Simulation summary

Crystal	Symmetry	Method	Remark	Result
ZnCdTe$_{2}$	P3m1	DFT-PBEsol	-	cell volume V 123.0 Å³; number of atoms in the cell 4; volume per atom 30.75 Å³
AlNiPt$_{2}$	Cmmm	DFT-r2SCAN	-	cell volume V (Z = 2) 108.6 Å³
MoZr$_{2}$C	P6$_{3}$/mmc	PET-OMat-S (machine-learned potential)	-	cell volume V (Z = 2) 131.4 Å³
Ta3Ru2Al3	Pmm2	PET-OMat-S (machine-learned potential)	-	cell volume V 126.7 Å³; number of formula units Z 1
MnInSr$_{2}$Ge$_{2}$	Pnma	DFT-PBE	-	cell volume V 607.9 Å³; number of atoms in the cell 24
CuBSe$_{2}$	C2/m	DFT-r2SCAN	-	cell volume V 297.0 Å³; number of atoms in the cell 16
Ti$_{4}$GeSi	P$\bar{6}$m2	DFT-PBE	-	cell volume V 92.80 Å³; number of formula units Z 1; volume per atom 15.47 Å³
NaRhF6	R-3	DFT-PBEsol	doubtful: two programs disagree under PBEsol	cell volume V (hexagonal axes) 368.1 Å³; number of atoms in the cell 24
Pd$_{4}$LaS$_{2}$	P4$_{2}$/mnm	DFT-r2SCAN	-	cell volume V (14 atoms) 239.1 Å³
LaCsS$_{2}$	P6$_{3}$/mmc	DFT-PBEsol	-	cell volume V 251.2 Å³; number of formula units Z 2
TaScO$_{2}$S$_{2}$	R$\bar{3}$m	SevenNet-0 (machine-learned potential)	-	cell volume V (hexagonal axes, 18 atoms) 277.8 Å³; volume per atom 15.43 Å³
CrPtSb$_{2}$	P$\bar{3}$m1	DFT-PBEsol	-	cell volume V (4 atoms) 80.31 Å³
In$_{2}$ZnCaN$_{2}$	Imma	DFT-r2SCAN	-	cell volume V (Z = 4) 404.1 Å³; volume per atom 16.84 Å³
AlCd$_{2}$PN$_{4}$	Pmn2$_{1}$	mBEEF	-	cell volume V 193.4 Å³; number of formula units Z 2
Na2CoGeO4	Pmn21	r2SCAN+U	-	cell volume V 212.6 Å³; number of formula units Z 2
Ge$_{3}$SiO$_{8}$	R$\bar{3}$	SevenNet-0 (machine-learned potential)	-	cell volume V (hexagonal axes) 307.3 Å³; number of formula units Z 3
Co$_{2}$Fe$_{19}$Ta$_{19}$Zr$_{2}$Sr$_{8}$Sb$_{21}$S$_{8}$	P3m1	DFT-r2SCAN	-	cell volume V (Z = 1) 1533 Å³; volume per atom 19.40 Å³
half-Heusler AlLiSi	-	rVV10	-	cell volume V 211.8 Å³; number of atoms in the cell 12; volume per atom 17.65 Å³
CaCu2Zn3	P6/mmm	DFT-r2SCAN	-	cell volume V 96.36 Å³; number of formula units Z 1
TaRbSI$_{2}$Cl$_{2}$	C2	DFT-r2SCAN	-	cell volume V 507.4 Å³; number of formula units Z 2
CdLiCsS$_{2}$	I$\bar{4}$m2	DFT-PBEsol	-	cell volume V 247.7 Å³; number of formula units Z 2
In$_{4}$PtIrBa$_{2}$	Amm2	DFT-r2SCAN	-	cell volume V 426.6 Å³; number of atoms in the cell 16
Cd$_{3}$HgMg$_{2}$S$_{3}$Te$_{3}$	P31m	DFT-HSE06	-	cell volume V (12 atoms) 353.8 Å³
Sc$_{2}$GeTe	P6$_{3}$/mmc	DFT-r2SCAN	-	cell volume V 187.8 Å³; number of atoms in the cell 8